Computed values

Rb2RuCl4Br2 (I4/mmm) by LDA → theoretical VBM–CBM gap 0.00 eV
MoFeCoSi (F-43m, #216) by WC → theoretical VBM–CBM gap 0.00 eV